DFT results

Q: What does r2SCAN shifted to the HSE06 gap give for Na₂AgAlP₂ (Ibam, no. 72)?
A: The theoretical energy difference ΔE (absorption onset minus band gap) is 0.24 eV, the photon energy at which the direct absorption coefficient reaches 10 μm⁻¹ is 2.70 eV, the α_dir(589 nm) is 1.2 per μm and the ideal PCE at 0.5 μm absorber thickness (direct transitions only) is 20.9 %.